Simulation summary

## NaTlZnCl4 (space group P21/m)
r²SCAN+rVV10 results
electron effective mass along c: 0.70 m_e
electron effective mass along [010]: 1.1 m_e
effective mass of electrons normal to the (100) plane: 2.7 m_e

## BeTe (space group F-43m)
derived from diffusion Monte Carlo on cohesion (with LDA's fixed nodes) and from the RPA on formation and cohesion (on r²SCAN's orbitals) results
RPA underbinding in the cohesive energy: 0.13 eV per atom

## BaNiO₃(112̄0) [P6₃/mmc]/Ag₂SiS₃(001) [P2₁/c] heterointerface
r²SCAN+rVV10 with HSE06 band edges results
valence band lineup (BaNiO₃ measured from Ag₂SiS₃): -1.86 eV
conduction band lineup (BaNiO₃ measured from Ag₂SiS₃): -1.18 eV

## N₃Ti₂Zr (space group Immm)
DFT-r2SCAN results
ΔHf: -1.89 eV per atom

## SeTe₅W₃ (space group Cm), constrained to the W₃Te₅S lattice
r²SCAN+rVV10 results
softest optical mode frequency at q = 0 (negative if unstable): 35.06 1/cm

## a-O₆₀Ga₄₀, copper interstitial, mean across sites
DFT-HSE06 results
remark: this method failed its lab check; a learned potential made the glass; only 3 of 6 sites gave a value
effective correlation energy U_eff at q = +2: 2.34 eV

## Ag₂NiO₃ (space group P3̄m1)
r²SCAN+U results
remark: metallic, and in good metals electrons carry most of the heat
bulk modulus divided by modulus of rigidity: 6.56
longitudinal speed of sound: 4.91 km/s
shear wave velocity: 1.75 km/s
mean sound speed: 1.98 km/s
characteristic Debye temperature Θ: 264 K
amorphous limit of the lattice thermal conductivity: 0.93 W/m-K

## La6Ir3Au2 (space group C2/m)
DFT-r2SCAN results
colour parameter L*: 71
a* value: 14
b*: 9
C*: 16

## Al₃N₈Sc₅ (space group P4mm)
DFT-PBEsol results
elastic stiffness coefficient c33: 428.4 GPa
elastic stiffness coefficient c44: 187.3 GPa
Poisson's ratio νH in the Hill approximation: 0.195
polycrystalline longitudinal sound velocity: 10.24 km/s
polycrystalline shear wave velocity: 6.303 km/s
elastic Debye temperature θD: 954.0 K

## HfPdZn2 (space group F-43m)
DFT-HSE06 results
softest optical mode frequency at q = 0 (negative if unstable): 121.0 1/cm

## CrN₄NbZr₂ (space group I4̄m2), (101)-layered antiferromagnetic order
OFR2 results
calculated energy gap: 0.00 eV

## Ba₃Hf₂O₉Ti (space group P3̄m1)
HSE06+BSE results
binding energy E_bind of the lowest momentum-direct exciton: 0.643 eV
RI at 589 nm (incl. excitons): 2.300

## Al₂Ni₄PtTi (space group I4/mmm)
DFT-r2SCAN results
magnetization M: 0.00 μB per atom

## InNF (space group C2/m)
DFT-HSE06 results
calculated Eg (direct): 3.23 eV
calculated SOC-corrected band gap: 2.21 eV

## aluminogermanate sodalite Al₃ClGe₃Na₄O₁₂
DFT-r2SCAN results
ΔHf: -2.42 eV per atom

## Ta₃Te₂ (space group I4/mmm)
r²SCAN+rVV10 results
unscreened Drude ħω_p: 4.25 eV
lowest unscreened intraband plasma energy over electric-field directions: 1.76 eV
lowest plasmon energy ħω_pl: 20.37 eV
solar absorptivity of the opaque material: 49 %
VLT (10 nm film): 28 %
hyperbolic window width: 0.27 eV

## 1L-SnSe₂/1L-HfSeS
r²SCAN+rVV10 results
binding energy per unit area: 13.1 meV/Å^2
vertical distance between the layers: 3.38 Å
interfacial dipole: -0.0264 eV

## PrCuPb (space group P63/mmc)
r²SCAN + SOC results
remark: The undoped crystal's own electrons and holes change the coefficient by 10 μV/K or more up to 10²¹ per cm³ at 300 K, up to 10²¹ at 600 K and up to 10²¹ at 900 K, and the second set's often at heavier doping and lower temperature too. Those values, of which some even have their sign reversed, hang on the overlap, and on giving electrons and holes the same relaxation time. r2SCAN can close a real gap. In the DFT code and without spin-orbit coupling, HSE06 gives these bands no gap
relaxation-time-normalized electrical conductivity of the undoped crystal parallel to the a axis at 300 K: 150 ×10¹⁸ per Ω m s
relaxation-time-normalized electrical conductivity of the undoped crystal parallel to the a axis at 600 K: 150 ×10¹⁸ per Ω m s
relaxation-time-normalized electrical conductivity of the undoped crystal parallel to the a axis at 900 K: 150 ×10¹⁸ per Ω m s
σcc/τ at zero doping and T = 300 K: 58 ×10¹⁸ per Ω m s
σcc/τ at zero doping and T = 600 K: 60 ×10¹⁸ per Ω m s
σcc/τ at zero doping and T = 900 K: 66 ×10¹⁸ per Ω m s

## CuAl0.633Sc0.367O2 (space group P63/mmc), random alloy
DFT-HSE06 results
energy of the lowest conduction band near the k-point (0.47, 0, 0) above the valence-band top: 3.65 eV

## O₁₁PbTa₂V₂ (space group R3̄m)
DFT-HSE06 results
electronic dielectric constant: 4.18
refr. index: 2.05
Δn: 0.076
optical reflectivity at photon energies below Eg: 0.118
high-frequency polarizability α∞: 29.7 Å³ per formula unit

## Bi₃LuO₆ (space group R3̄), vacancy on the oxygen sublattice, 18f position, fractional coordinates 0.02, 0.17, 0.87, synthesis conditions most favouring the defect
r²SCAN with HSE06 band edges results
remark: further charges may be stable
defect formation enthalpy with the Fermi energy at midgap: 0.69 eV

## Ga₄Hf₈N (space group P4/mmm)
DFT-r2SCAN results
average volume per atom: 18.2 A^3/atom

## antiferroelectric orthorhombic HfO₃Pb
DFT-r2SCAN results
average electron effective mass: 0.37 m_e

## Y4LuP5 (space group I4/m), +3% biaxial strain in the (001) plane, other dimensions held
DFT-PBEsol results
electronic density of states near the Fermi level (within about 0.2 eV): 0.112 states/eV per atom
energy relative to the unstrained structure: 27.11 meV per atom
avg. in-plane stress (+ = tension): 6.228 GPa

## KNO₂Zr₂ (space group P6₃/mmc)
DFT-r2SCAN results
incompressibility: 131 GPa

## C₉H₁₁AlN₂ (space group C2/m)
r²SCAN+rVV10 results
hole effective mass along [010]: 1.5 m_e
mh* (⊥ bc plane): 1.9 m_e
c-axis hole effective mass: 3.7 m_e

## Fe(SeO4)Cl (space group P4/nmm)
r²SCAN+U results
distance to the convex hull: 20 meV per atom
D_calc: 3.74 g/cm³

## CaMg₃O₁₂Ti₄ (space group Pm)
rigid-ion Morse (force field) results
Hill-averaged shear modulus GH: 102.3 GPa
aggregate Young's modulus Y (VRH): 258.6 GPa
highest Gamma-point phonon wavenumber of the calculated cell: 841.5 1/cm
Poisson's ratio νH in the Hill approximation: 0.264
polycrystalline longitudinal sound velocity: 8.976 km/s
polycrystalline shear wave velocity: 5.087 km/s

## Sc6MnCu5 (space group Immm)
DFT-r2SCAN results
remark: metallic, and in good metals electrons carry most of the heat
bulk modulus divided by modulus of rigidity: 2.28
longitudinal speed of sound: 5.25 km/s
shear wave velocity: 2.76 km/s
mean sound speed: 3.09 km/s
characteristic Debye temperature Θ: 355 K
amorphous limit of the lattice thermal conductivity: 0.89 W/m-K

## Rb₂Mn₂C₁₂O₁₂·2H₂O (space group P2₁/c)
r²SCAN+rVV10 results
magnetization M: 0.00 μB per atom

## BaAgP (space group P63/mmc)
r²SCAN+rVV10 results
average phonon frequency of the Ba atoms: 88 1/cm
average phonon frequency of the Ag atoms: 95 1/cm
average phonon frequency of the P atoms: 211 1/cm

## a-SnO₂–ZnO–Ga₂O₃ (44.2 mol% SnO₂, 39.5 mol% ZnO, 16.3 mol% Ga₂O₃)
DFT-r2SCAN results
remark: a learned potential made the glass
low-frequency dielectric constant: 13.812